DFT results

* LiCa2C3H [P4/mbm]: r2SCAN highest vibration at Γ, without the longitudinal shift 1760 cm⁻¹, frequency of the strongest infrared line 1760 cm⁻¹, share of the strongest infrared line in the strength of all 33 %, strength of the strongest infrared line 3586 km/mol per formula unit, strength per volume of all the infrared lines 125.00 km/mol per Å³
* YZn5 [P6/mmm]: r2SCAN highest vibration at Γ, without the longitudinal shift 246 cm⁻¹, lowest optical vibration 77 cm⁻¹, frequency of Y in step with its own copies 133 cm⁻¹
* Rb2AlF5 [P4/mmm]: r2SCAN highest vibration at Γ, without the longitudinal shift 629 cm⁻¹, frequency of the strongest infrared line 629 cm⁻¹, share of the strongest infrared line in the strength of all 42 %, strength of the strongest infrared line 736 km/mol per formula unit, strength per volume of all the infrared lines 12.14 km/mol per Å³
* Ge3Cl4F4 [C2]: r2SCAN+rVV10 highest vibration at Γ, without the longitudinal shift 590 cm⁻¹
* Li4BaAl [Cmcm]: r2SCAN highest vibration at Γ, without the longitudinal shift 332 cm⁻¹, lowest optical vibration 52 cm⁻¹, frequency of Ba in step with its own copies 65 cm⁻¹
* Cu2MgSiS4 [Pmn21]: r2SCAN highest vibration at Γ, without the longitudinal shift 516 cm⁻¹, strongest Raman line between 120 and 400 cm⁻¹ 387 cm⁻¹, scattering efficiency of the strongest Raman line between 120 and 400 cm⁻¹ 1105.7 10⁻⁹ per cm and steradian, scattering efficiency of all the Raman lines between 120 and 400 cm⁻¹, longitudinal ones aside 3123.3 10⁻⁹ per cm and steradian, share of the strongest Raman line between 120 and 400 cm⁻¹ in the spectrum's area 34 %
* Co2H [Pn-3m]: r2SCAN highest vibration at Γ, without the longitudinal shift 1521 cm⁻¹, lowest optical vibration 118 cm⁻¹, frequency of H in step with its own copies 1478 cm⁻¹
* NaAgO2 [Pnma]: r2SCAN+rVV10 highest vibration at Γ, without the longitudinal shift 599 cm⁻¹
* LaLu5Os2Rh2 [P4/mmm]: r2SCAN highest vibration at Γ, without the longitudinal shift 167 cm⁻¹, lowest optical vibration 27 cm⁻¹, frequency of La in step with its own copies 56 cm⁻¹
* GeSiO4 [I-4]: r2SCAN highest vibration at Γ, without the longitudinal shift 1030 cm⁻¹, frequency of the strongest Raman line 396 cm⁻¹, scattering efficiency of the strongest Raman line above 50 cm⁻¹ 136.7 10⁻⁹ per cm and steradian, scattering efficiency of all the Raman lines above 50 cm⁻¹, longitudinal ones aside 181.2 10⁻⁹ per cm and steradian, share of the strongest Raman line in the area of all above 50 cm⁻¹, longitudinal ones aside 75 %
* KSeO2Cl [P21/m]: r2SCAN+rVV10 highest vibration at Γ, without the longitudinal shift 910 cm⁻¹, strongest Raman line between 120 and 400 cm⁻¹ 123 cm⁻¹, scattering efficiency of the strongest Raman line between 120 and 400 cm⁻¹ 4469.1 10⁻⁹ per cm and steradian, scattering efficiency of all the Raman lines between 120 and 400 cm⁻¹, longitudinal ones aside 7501.7 10⁻⁹ per cm and steradian, share of the strongest Raman line between 120 and 400 cm⁻¹ in the spectrum's area 13 %
* Pb2(BO3)I [P321]: r2SCAN+rVV10 highest vibration at Γ, without the longitudinal shift 1216 cm⁻¹, strongest Raman line between 120 and 400 cm⁻¹ 133 cm⁻¹, scattering efficiency of the strongest Raman line between 120 and 400 cm⁻¹ 278.2 10⁻⁹ per cm and steradian, scattering efficiency of all the Raman lines between 120 and 400 cm⁻¹, longitudinal ones aside 307.8 10⁻⁹ per cm and steradian, share of the strongest Raman line between 120 and 400 cm⁻¹ in the spectrum's area 25 %
* V2H [P-4m2]: r2SCAN highest vibration at Γ, without the longitudinal shift 1576 cm⁻¹, lowest optical vibration 265 cm⁻¹, frequency of H in step with its own copies 1429 cm⁻¹
* Li2WO3(TeO3) [P3]: r2SCAN+rVV10 highest vibration at Γ, without the longitudinal shift 931 cm⁻¹, strongest Raman line between 120 and 400 cm⁻¹ 365 cm⁻¹, scattering efficiency of the strongest Raman line between 120 and 400 cm⁻¹ 509.6 10⁻⁹ per cm and steradian, scattering efficiency of all the Raman lines between 120 and 400 cm⁻¹, longitudinal ones aside 2350.8 10⁻⁹ per cm and steradian, share of the strongest Raman line between 120 and 400 cm⁻¹ in the spectrum's area 13 %
* perovskite CsCaH3 [Pm-3m]: r2SCAN highest vibration at Γ, without the longitudinal shift 1011 cm⁻¹, lowest optical vibration 115 cm⁻¹, frequency of H in step with its own copies 708 cm⁻¹
* Na4Ti4SnO12 [P3]: r2SCAN highest vibration at Γ, without the longitudinal shift 881 cm⁻¹, strongest Raman line between 120 and 400 cm⁻¹ 287 cm⁻¹, scattering efficiency of the strongest Raman line between 120 and 400 cm⁻¹ 224.0 10⁻⁹ per cm and steradian, scattering efficiency of all the Raman lines between 120 and 400 cm⁻¹, longitudinal ones aside 1176.4 10⁻⁹ per cm and steradian, share of the strongest Raman line between 120 and 400 cm⁻¹ in the spectrum's area 11 %